With PET-MAD-S 1.6 (machine-learned potential), we obtain for Au2ScAgSi2 (Amm2) a unit cell volume of 208.9 Å³ and a number of atoms in the cell of 12.
Calculations on SnPbSe2 (P4/mmm) with SCAN0 yield a volume of the unit cell (Z = 1) of 111.7 Å³.
Calculations on Zn2AgPd (Fm-3m) with r2SCAN meta-GGA yield a conventional cell volume (16 atoms) of 234.4 Å³.
With DFT (PBEsol), we obtain for monoclinic BiBaO3 (C2/m) a unit cell volume (Z = 4) of 327.7 Å³ and a volume per atom of 16.38 Å³.
Calculations on Al3InP3As (P3m1) with DFT-LDA yield a cell volume V of 173.8 Å³, a number of formula units Z of 1 and a volume per atom of 21.72 Å³.
Calculations on Ir3Gd (R-3m) with SCAN yield a cell volume V (hexagonal axes) of 612.4 Å³, a number of atoms in the cell of 36 and a volume per atom of 17.01 Å³.
Calculations on RbPt5Ge2 (P4/mmm) with r2SCAN meta-GGA yield a cell volume V of 172.2 Å³ and a number of formula units Z of 1.
Calculations on K4Li2AsSb (Amm2) with PET-OMat-S (machine-learned potential) yield a conventional cell volume of 538.5 Å³ and a number of formula units Z of 2.
With vdW-DF2, we obtain for Rh2NbHf3 (P4/mmm) a volume of the unit cell of 116.2 Å³, a number of formula units Z of 1 and a volume per atom of 19.37 Å³.
With r2SCAN meta-GGA, we obtain for AlGa4InSb6 (P3m1) a cell volume V (12 atoms) of 360.2 Å³.
Calculations on Ca3TeO6 (P21/c) with r2SCAN meta-GGA yield a conventional cell volume (20 atoms) of 259.6 Å³.
Calculations on Nb2HfTe6 (P-31m) with r2SCAN+D3(BJ) yield a unit cell volume of 250.6 Å³, a number of formula units Z of 1 and a volume per atom of 27.84 Å³.